Q: What does DD-RSH-CAM give for the point defect As_Si in BeSiP₂ (I-42d, #122)?
A: The E(1+/0) - E_VBM is 1.62 eV and the E_CBM - E(1+/0) is 0.32 eV.